DFT results

r²SCAN predicts that LaBe12Si (Fm-3c) has a magnetic moment of 0.00 μB per formula unit.
r²SCAN predicts that W12Si23Bi4As (P4/nmm) has a magnetic moment of 0.00 μB per formula unit.